DFT results

Q: What does r2SCAN+rVV10 give for Fm-3m TiN(100) on P-42m AgIn5Se8(001) (remark: this method failed a lab check: work of separation)?
A: The work of separation per unit area is 0.751 J/m2.

Task: estimate the DFT-HSE06 result for an arsenic substitutional on silicon in Si$_3$N$_4$ glass (avg. over sites) (remark: this method failed its lab check in oxides; a learned potential made the glass).
Answer: effective U for charge state 0 -0.58 eV

Task: estimate the r2SCAN+rVV10 with HSE06 band edges result for TiO$_2$(100) [P4$_2$/mnm] covered by orthorhombic SrSi$_6$N$_8$(110), lattice match 2.
Answer: E$_v$(SrSi$_6$N$_8$) - E$_v$(TiO$_2$) 1.14 eV and E$_c$(SrSi$_6$N$_8$) - E$_c$(TiO$_2$) 2.21 eV

Q: What does DFT-r2SCAN give for Cr$_4$MoZr [#216]?
A: The interband imaginary permittivity ε″ at 0.5 eV is 79, the interband imaginary permittivity ε″ at 0.75 eV is 47, the interband imaginary permittivity ε″ at 1 eV is 37, the interband imaginary permittivity ε″ at 1.25 eV is 42, the interband imaginary permittivity ε″ at 1.5 eV is 47 and the interband imaginary permittivity ε″ at 2 eV is 42.

Task: estimate the r2SCAN+rVV10 result for Bi$_3$Li$_8$Rb$_4$ [#164].
Answer: crystal density 3.21 g/cm3, decomposition energy (negative if stable) 23 meV per atom, atomization energy per atom 2.06 eV/atom and density of states at the Fermi level 0.20 per eV per atom

Task: estimate the DFT-HSE06 result for CLi$_2$O$_7$PSb [#11].
Answer: calculated smallest valence-to-conduction band separation at the same k-point 5.51 eV, calculated band gap in the presence of spin-orbit coupling 5.44 eV and calculated E$_g$^dir (with SOC) 5.44 eV

Q: What does DFT-HSE06 give for In$_3$S$_4$Se$_2$Tl$_3$ [#12]?
A: The calculated smallest valence-to-conduction band separation at the same k-point is 1.52 eV.

Task: estimate the DFT-r2SCAN result for CsNbO$_3$ [#14] (evaluated at temperature T = 300 K).
Answer: median MFP of heat-carrying phonons 3.1 nm, median v$_g$ (heat carriers) 1.3 km s⁻¹ and median relaxation time of heat-carrying phonons 4.3 ps

Q: What does DFT-r2SCAN give for Al$_2$Au$_2$Mg [#59]?
A: The heat of formation is -0.49 eV/atom.

Task: estimate the DFT-r2SCAN result for CuNbZn [#187].
Answer: calculated bandgap energy 0.00 eV

Task: estimate the DFT-r2SCAN result for O$_8$Sc$_4$Ti [#12] ((010) biaxial strain, ε = -1.5%).
Answer: lattice constant a 11.79 Å, unit-cell parameter b 3.132 Å, lattice parameter c 9.975 Å, crystal density 3.820 g/cm3, avg. NN distance r$_{NN}$ 1.984 Å and shortest center-to-vertex distance in the O coordination polyhedron 1.953 Å

Task: estimate the DFT-r2SCAN result for Ag$_3$Ga$_8$ [#221].
Answer: elastic modulus c$_{11}$ 84.0 GPa, elastic modulus c$_{12}$ 59.1 GPa and elastic modulus c$_{44}$ 28.4 GPa

Q: What does r2SCAN+rVV10 give for Sn(SO$_4$)$_2$·2H$_2$O [#14]?
A: The mean on-site force constant Φ$_{ii}$ of Sn is 458 N/m, the mean on-site force constant Φ$_{ii}$ of H is 213 N/m, the mean on-site force constant Φ$_{ii}$ of S is 1239 N/m and the mean on-site force constant Φ$_{ii}$ of O is 410 N/m.

Task: estimate the DFT-r2SCAN result for RuV$_3$Zr$_2$ [#166].
Answer: average Bader volume per Zr atom 15.3 Å3, average Bader volume per V atom 14.8 Å3 and average Bader volume per Ru atom 23.8 Å3

Task: estimate the DFT-r2SCAN result for O$_8$PaSr$_6$ [#225].
Answer: electron band mass 0.68 mₑ

Q: What does DFT-r2SCAN give for Mn$_3$Si$_4$Ti$_2$ [#64]?
A: The total magnetic moment per atom is 0.42 μB/atom.